DFT results

Sr2Ir3AgSn4 (P-4m2) by r²SCAN => states at the Fermi level 0.59 per eV per atom
Mg4NiO4(OH)2 (P-3m1) by r2SCAN+U+rVV10 => magnetisation 0.21 T
Cr2VO6 (P42/mnm) by r2SCAN+U => volume 9.6 Å³/atom
KPuSnF6 (P3) by r2SCAN shifted to the HSE06 gap => refractive index at long wavelengths 1.63, electronic permittivity 2.65, refractive index at 589 nm 1.64, birefringence at long wavelengths 0.002, birefringence at 589 nm 0.002, Abbe number 58
chalcopyrite BeGeAs2 by r2SCAN + spin-orbit coupling (remark: The undoped crystal's own electrons and holes change the coefficient by 10 μV/K or more up to 10¹⁸ per cm³ at 900 K, and the second set's often at heavier doping and lower temperature too. Those values hang on the gap, and on giving electrons and holes the same relaxation time. r2SCAN usually makes a gap too narrow. HSE06 gives these bands a gap of 1.19 eV) => undoped conductivity over relaxation time (a, 600 K) 0.0018 ×10¹⁸ per Ω m s, undoped conductivity over relaxation time (a, 900 K) 0.051 ×10¹⁸ per Ω m s, undoped conductivity over relaxation time (c, 600 K) 0.0012 ×10¹⁸ per Ω m s, undoped conductivity over relaxation time (c, 900 K) 0.037 ×10¹⁸ per Ω m s
SrBi6O4(PO4)4 (P-1), hole carriers by HSE06 + spin-orbit coupling (remark: The holes are so heavy that they may hop rather than move in bands, which the calculation assumes) => highest power factor over relaxation time (300 K) 8.9 ×10¹⁰ W/(m K² s), highest power factor over relaxation time (600 K) 11 ×10¹⁰ W/(m K² s)
ordered Mg0.25Zn0.75Ag (Pmm2) by r²SCAN => interband ε2 (0.5 eV) 60, interband ε2 (0.75 eV) 24, interband ε2 (1 eV) 16, interband ε2 (1.25 eV) 13, interband ε2 (1.5 eV) 13, interband ε2 (2 eV) 12
α-Na2S2 (P-62m) by r²SCAN => largest shear thickness coupling k2 0.4 %, largest clamped film e31f 0.08 C/m², largest harvesting figure 0.13 GPa
Sr2GdRuO6 (P21/c) by r2SCAN shifted to the HSE06 gap => refractive index at 589 nm (perpendicular to the bc plane) 2.36, refractive index at 589 nm (at 19° from c) 2.38, refractive index at 589 nm (at 19° from b) 2.39
Sb–S glass (24 at.% Sb and 76 at.% S) by a learned potential (remark: the network and its density may be an artifact of the potential) => density 3.328 g/cm³, number density 37.401 atoms/nm³
orthorhombic SrSnO3 (Pnma), Nb_Sn, 1 out of 8 by r²SCAN => lattice constant a 5.760 Å, lattice constant b 8.120 Å, lattice constant c 5.743 Å, mean distance from the doped site to its 6 nearest neighbours 1.997 Å, change in volume per atom 1.321 %
BiS2 (C2/m), As_S, 4i site at (0.42, 0, 0.47), under the growth conditions most favorable for the defect by r2SCAN+rVV10 with HSE06 band edges => formation energy with Fermi level in mid gap 1.06 eV